Computed values

Calculations on TlFeBr₄ in #52 with r2SCAN + spin-orbit coupling yield a MAE density of 0.023 MJ/m³ and a magnetocrystalline anisotropy energy of 0.028 meV per magnetic atom.

With r2SCAN+rVV10 with HSE06 band edges, we obtain for the Ge₂As₂Te₅(0001) [P3̄m1]/BaCu₂Se₂(101) [Pnma] heterojunction a valence band offset (Ge₂As₂Te₅ relative to BaCu₂Se₂) of -0.0761 eV and a conduction band offset (Ge₂As₂Te₅ relative to BaCu₂Se₂) of -1.31 eV.

With r2SCAN+rVV10, we obtain for RhSbS₄ in #12 (at 600 K) a median group speed of heat-carrying modes in the direction of best heat conduction of 3.0 km s⁻¹ and a median lifetime of heat-carrying phonons along the direction of highest thermal conductivity of 12 ps.

Calculations on La₄N in #221 with r2SCAN+rVV10 yield a net magnetic moment μ of 0.0 μ_B/atom.

Calculations on Ga₉Al₃O₁₇ in #160 with DFT-r2SCAN yield a mean atomic volume of 12 Å³ per atom.

Calculations on LiHgZn₂F₈ in #65 with DFT-r2SCAN yield a calculated min. direct gap of 0.31 eV and a calculated band gap including spin-orbit coupling of 0.30 eV.

Calculations on 1T-Gd₂CCl₂ (at 300 K) with r2SCAN+rVV10 yield a heat-carrier mean free path (median) of 43 nm, a median v_g (heat carriers) of 2.3 km s⁻¹ and a median phonon scattering time for heat-carrying modes of 13 ps.

Calculations on copper incorporated on the molybdenum sublattice in A15 Mo₃Sn in #223 (1 in 24) with rev-vdW-DF2 (remark: doubtful: it includes the strain energy of another functional's geometry) yield a substitutional energy of 1.1 eV.

With r2SCAN with HSE06 band edges, we obtain for a lithium vacancy in LiMg₂RuH₇ in #194 (in equilibrium with the phases into which the crystal would decompose) an E_f(q = +3, E_F = E_VBM) of -3.62 eV, an E_f(q = +2, E_F = E_VBM) of -1.36 eV, an E_f(q = +1, E_F = E_VBM) of 0.95 eV, an E_f(q = 0, E_F = E_VBM) of 3.04 eV and an E_f(q = -1, E_F = E_VBM) of 4.00 eV.

Calculations on RbLuO2 in R-3m with DFT-HSE06 yield a calculated electronic band gap of 5.0 eV.

Calculations on CaMgZn in #129 with DFT-r2SCAN yield a reflectance at a wavelength of 450 nm of 65 %, a reflectance at a wavelength of 550 nm of 76 %, a reflectance at a wavelength of 633 nm of 79 % and a reflectance at a wavelength of 650 nm of 79 %.

With r2SCAN+U, we obtain for Ni(VO)₂(PO₄)₂ in #14 (at 300 K) a lattice thermal conductivity along the a axis within a single 100 nm grain of 3.9 W m⁻¹ K⁻¹, a b-axis κ_ph within one 100 nm crystallite of 3.9 W m⁻¹ K⁻¹ and a c-axis κ_ph within one 100 nm crystallite of 3.2 W m⁻¹ K⁻¹.

With DFT-r2SCAN, we obtain for ZrMnSi in #189 a minimum manganese–silicon bond distance d_min of 2.49 Å and a minimum zirconium–silicon bond distance d_min of 2.76 Å.

With DFT-r2SCAN, we obtain for 10H-zinc monosulfide a largest eigenvalue of κ_lat (r2SCAN, phonon BTE, T = 300 K) of 30.19 W m⁻¹ K⁻¹.

With r2SCAN+rVV10, we obtain for CoCrSe₄ in #10 an elastic modulus c44 of 27.9 GPa, an elastic modulus c55 of 16.5 GPa, an elastic modulus c66 of 15.3 GPa, an elastic modulus c15 of -0.2 GPa, an elastic modulus c25 of 7.0 GPa and an elastic modulus c35 of -10.0 GPa.

With DFT-r2SCAN, we obtain for L12 VPt₃ a G of 116 GPa and a Young's modulus E of 302 GPa.